First-principles data

- CH3Br in P2_1/c, monoclinic, lattice parameters set to CH3Cl values: HSE06+BSE binding energy Eb of the lowest-energy direct exciton 1.854 eV, excitation energy of the lowest-lying bright excitonic state 4.105 eV, index of refraction at 589 nm (excitons included) 1.853